Calculated properties

fcc Fe (space group Fm-3m) / PET-OMat-S (machine-learned potential) (remark: not the ground state) / cell volume V: 41.33 Å³ / number of atoms in the cell: 4
As2 Cr1 Mo1 (space group Pmc21) / PBEsol / volume of the unit cell: 117.8 Å³ / number of formula units Z: 2
La1 O6 Sc1 Te1 (space group P-31c) / r²SCAN / unit cell volume (18 atoms): 253.8 Å³
Ga2 S3 (space group I-42d) / r²SCAN / volume of the unit cell (Z = 8): 859.6 Å³
Cr1 Ge4 (space group Im-3m) / PBEsol / unit cell volume (10 atoms): 177.0 Å³ / volume per atom: 17.70 Å³
Hf1 N3 Ta1 V1 (space group P3m1) / WC / cell volume: 61.41 Å³ / number of atoms in the cell: 6
Bi1 Ge1 S2 Sc1 Y3 (space group Pm) / PBEsol / unit cell volume: 184.3 Å³ / number of formula units Z: 1 / volume per atom: 23.04 Å³
Au1 Cd1 Ge8 (space group Cmmm) / RPBE / cell volume: 455.8 Å³ / number of formula units Z: 2
Ca3 F1 Mn1 O4 (space group Cc) / PBE+U / cell volume: 470.9 Å³ / number of formula units Z: 4 / volume per atom: 13.08 Å³
Hf1 Te3 Ti1 (space group P21/m) / r2SCAN+rVV10 / unit cell volume: 264.7 Å³ / number of formula units Z: 2
B20 MnSi (space group P213) / OFR2 / volume of the unit cell (Z = 4): 90.00 Å³ / volume per atom: 11.25 Å³
Au1 Ta2 Zn1 (space group P4/mmm) / OFR2 / unit cell volume: 64.91 Å³ / number of atoms in the cell: 4
Al5 As3 P2 (space group I-4m2) / GFN1-xTB (tight binding) / unit cell volume: 430.6 Å³ / number of formula units Z: 2
MnNi3Ge (space group P4/nmm) / PBE / unit cell volume: 121.8 Å³ / number of atoms in the cell: 10 / volume per atom: 12.18 Å³
MgTiPd4 (space group Cmmm) / HSE12 / volume of the conventional unit cell (12 atoms): 183.5 Å³ / volume per atom: 15.29 Å³
Ba2 O2 Pt1 (space group I4/mmm) / r²SCAN / unit-cell volume (10 atoms): 203.2 Å³